DFT results

[r²SCAN] Ag7AuIn2Sb in Cm: volume of the conventional unit cell = 416.2 Å³, number of atoms in the cell = 22
[MACE-MPA-0 (machine-learned potential)] Li-Mg-Pt compound LiMgPt₄ in P-6: volume of the conventional unit cell = 91.15 Å³, number of formula units Z = 1, volume per atom = 15.19 Å³
[MACE-MPA-0 (machine-learned potential)] K₃TaSeTe₃ in R3m: unit cell volume (hexagonal axes, Z = 3) = 952.2 Å³
[GGA-PBEsol] SrPd₂SnP (strontium palladium tin phosphide) in I4mm: volume of the conventional unit cell = 200.6 Å³, number of atoms in the cell = 10
[r²SCAN+U] MnF4 in I41md: cell volume V = 228.2 Å³, number of formula units Z = 4
[vdW-DF2] kesterite-type copper zinc germanium sulfide: cell volume (Z = 2) = 335.7 Å³, volume per atom = 20.98 Å³
[GGA-PBEsol] cesium tellurium iodide in Fm-3m: volume of the conventional unit cell = 1564 Å³, number of formula units Z = 4
[PBE+D3] YNiC2 in Amm2: volume of the unit cell (8 atoms) = 95.28 Å³
[HSE06+D3(BJ)] C₁₀Br₂₂ in P-1 (remark: doubtful: the cells may differ in a second way, such as a distortion that only some of them made, so their differences needn't come from the stated change): unit cell volume (32 atoms) = 783.7 Å³
[PET-MAD-S 1.6 (machine-learned potential)] Y-Cu-Ag-Al compound Y₃Cu₂AgAl₃ in P-6: unit cell volume = 179.1 Å³, number of formula units Z = 1
[r²SCAN] RbTaNiAs₂ (rubidium tantalum nickel arsenide) in I-4m2: cell volume = 234.0 Å³, number of formula units Z = 2, volume per atom = 23.40 Å³
[rev-vdW-DF2] InCl3 in C2/m: unit cell volume = 424.1 Å³, number of atoms in the cell = 16
[GGA-PBEsol] BaAlCuTe₂Se in Cmc2₁: unit cell volume = 620.8 Å³, number of formula units Z = 4
[GGA-PBEsol] ordered Zr₅Mo₀.₅W₀.₅ in P-1: unit cell volume (12 atoms) = 250.5 Å³
[GFN1-xTB (tight binding)] CuAu-ordered InGaP2 in P-4m2: unit cell volume = 96.25 Å³, number of atoms in the cell = 4
[r²SCAN+D4] lithium monoarsenide in P3₂21: cell volume (Z = 3) = 107.1 Å³
[CHGNet 0.3.0 (machine-learned potential)] LaOsSbO₆ in P312: unit cell volume (Z = 1) = 128.1 Å³
[r²SCAN+rVV10] Pb₂MgZnTe₄ (lead magnesium zinc telluride) in P3m1: unit-cell volume (8 atoms) = 266.6 Å³
[GGA-PBEsol] BaSrAl4Se4Te4 in C222: volume of the unit cell = 852.7 Å³, number of formula units Z = 2, volume per atom = 30.46 Å³
[TPSS] NbPd2Sn in Fm-3m: unit cell volume (16 atoms) = 272.8 Å³
[HSE] La₃SnN₂ (lanthanum tin nitride) in Pmmn: unit-cell volume (12 atoms) = 306.4 Å³
[r²SCAN] Li₃CeBi₂Se₆ (lithium cerium bismuth selenide) in C2/m: conventional cell volume = 594.2 Å³, number of atoms in the cell = 24
[r²SCAN] UAu2Bi6 in R-3m: unit-cell volume (hexagonal axes, 27 atoms) = 873.2 Å³
[GGA-PBEsol] BaSr4Zn in P4/mmm: cell volume = 266.0 Å³, number of atoms in the cell = 6